First-principles data

With HSE06 with spin–orbit coupling, we obtain for negative charge carriers (e⁻) in Li3TaO4 (space group P2/c) a maximum power factor per unit relaxation time (PF/τ) at 300 K of 14 ×10¹⁰ W/(m K² s), a maximum power factor per unit relaxation time (PF/τ) at 600 K of 30 ×10¹⁰ W/(m K² s) and a maximum power factor per unit relaxation time (PF/τ) at 900 K of 37 ×10¹⁰ W/(m K² s). With r2SCAN meta-GGA, we obtain for EuTiO3Cl (space group C2/m) (for T = 300 K) a median group velocity of heat-carrying phonons along the direction of lowest thermal conductivity of 1.4 km/s and a median phonon lifetime (heat-carrying modes, minimum-κ direction) of 10 ps.